Calculated properties

| compound | space group | case | theory | remark | result | measured |
|---|---|---|---|---|---|---|
| orthorhombic Co₃B₇O₁₃Br | F222 | - | r2SCAN+U | - | theoretical smallest direct gap 3.83 eV | - |
| Na2ScF5 | Cmcm | - | HSE06 hybrid DFT | - | theoretical smallest direct gap 8.78 eV; theoretical Eg^SOC 8.78 eV | - |
| Cs2HfO2(O2) | Cmcm | - | HSE06 hybrid DFT | - | theoretical smallest direct gap 4.91 eV; theoretical Eg^SOC 4.91 eV | - |
| monoclinic Cu₂ZnSiSe₂S₂ | Pc | - | HSE06 hybrid DFT | - | theoretical smallest direct gap 2.59 eV | - |
| orthorhombic Ba₄In₆O₁₃ | Iba2 | - | HSEsol | - | theoretical smallest direct gap 1.68 eV; D_calc 6.83 g/cc; decomposition energy (negative if stable) 34 meV/atom | - |
| Fr3WF7 | P4/mbm | - | r2SCAN+U | - | theoretical smallest direct gap 2.35 eV; theoretical Eg^SOC 2.26 eV | - |
| orthorhombic CsLi₂I₂Cl | Cmcm | - | HSE06 hybrid DFT | - | theoretical smallest direct gap 5.26 eV; theoretical Eg^SOC 4.97 eV; theoretical smallest same-k valence-to-conduction gap with SOC 4.97 eV | - |
| cubic CrRuIrGa | F4̄3m | - | r2SCAN meta-GGA | - | theoretical smallest direct gap 0.12 eV; theoretical Eg^SOC 0.00 eV | - |
| cubic Ca₈N₄S | F4̄3m | - | HSE06 hybrid DFT | - | theoretical smallest direct gap 1.32 eV; theoretical Eg^SOC 1.32 eV | - |
| orthorhombic LiPbI₃ | Cmc2₁ | - | HSE06+D3 | - | theoretical smallest direct gap 3.41 eV; D_calc 5.27 g/cc; decomposition energy (negative if stable) 49 meV/atom | - |
| cubic Cd₂TiO₄ | Fd3̄m | - | HSE06 hybrid DFT | - | theoretical smallest direct gap 3.93 eV; theoretical Eg^SOC 3.92 eV | - |
| orthorhombic RbLiTiO₃ | Cmcm | - | r2SCAN meta-GGA | - | theoretical smallest direct gap 3.95 eV | - |
| rhombohedral KTbTeSe | R3m | - | r2SCAN+rVV10 | 4f levels left out | theoretical smallest direct gap 2.49 eV; theoretical Eg^SOC 1.37 eV; theoretical smallest same-k valence-to-conduction gap with SOC 2.37 eV | - |
| orthorhombic BaCaMgP₂ | Cmc2₁ | - | HSE06 hybrid DFT | - | theoretical smallest direct gap 1.59 eV; theoretical Eg^SOC 1.38 eV | - |
| monoclinic K₃Pm₂TbTe₆ | C2/m | - | HSE06 hybrid DFT | 4f levels left out | theoretical smallest direct gap 2.49 eV; theoretical Eg^SOC 1.58 eV; theoretical smallest same-k valence-to-conduction gap with SOC 2.37 eV | - |
| orthorhombic CsYZnSe₃ | Cmcm | geometry: r2SCAN-rVV10 | mBJ | - | theoretical smallest direct gap 2.95 eV | band gap = 2.29 eV (orthorhombic, single crystal, (001) face) |